According to r2SCAN meta-GGA, Sm3NS3 (Pnma) has a bulk modulus of 66 GPa. According to r2SCAN meta-GGA, Sr2Pd4Ge3P (P-4m2, no. 115) has a 450 nm reflectance of 38 %, a 550 nm reflectance of 61 %, a 633 nm reflectance of 68 % and a 650 nm reflectance of 69 %. According to r²SCAN+rVV10, amorphous 48HfO2–40BaO–12TiO2 (mol%) (remark: a learned potential made the glass) has a ρ of 6.86 g cm⁻³. At the r2SCAN meta-GGA level, Ca3La3Sn4 (Amm2, no. 38) shows an average QTAIM charge of Ca of 1.28 e, an average QTAIM charge of La of 1.04 e and an average QTAIM charge of Sn of -1.74 e. According to HSE06 with spin–orbit coupling, the junction between In0.5625Ga0.4375P0.9375Sb0.0625 and ZnS0.375Se0.625 grown on GaAs(110) (remark: this method failed a lab check: barrier for electrons) has a conduction band lineup (second layer measured from the first layer) of -0.054 eV. At the DFT (PBEsol) level, Y3RuAu2 (P4/mmm, no. 123) shows a heat of formation of -0.69 eV/atom. At the r2SCAN meta-GGA level, PdAgZnGa (F-43m, no. 216) shows a plasma frequency of 8.46 eV, an rms electron group velocity at EF of 12.2 ×10⁵ m/s and a ρ·λ of 8.36 ×10⁻¹⁶ Ω m². According to r2SCAN meta-GGA, Ti3Si (I4/mmm, no. 139) has an ε1 at 633 nm of 1.3 and an optical dielectric constant (imaginary part, 633 nm) of 21. According to r²SCAN+rVV10 with HSE06 band edges, a Ba-on-Cs substitution (Ba_{Cs}) in anti-CdCl2-type Cs2O (R-3m, no. 166) (remark: further charges may be stable) has a zero-phonon line for hole capture in charge state 0 of 2.06 eV, a reorganisation energy λ for hole capture by a centre of charge 0 of 0.55 eV, an average phonon energy ⟨ħω⟩ for hole trapping at a defect of charge 0 of 21 meV, a luminescence band maximum for radiative capture of a hole by the defect with charge 0 of 1.51 eV and an emission FWHM at 300 K for hole capture in charge state 0 of 0.41 eV. At the r2SCAN meta-GGA level, NpZn3As3 (R-3, no. 148) shows a V/N of 21.9 Å³/atom. At the DFT-LDA level, ZnSiCl6 (R-3, no. 148) (remark: doubtful: it includes the strain energy of another functional's geometry) shows a heat of formation of -1.26 eV/atom. According to r2SCAN meta-GGA, the (11-23) surface of NiAs-type NiBi (P63/mmc) (no spin) has an E_surf of 0.79 J/m^2.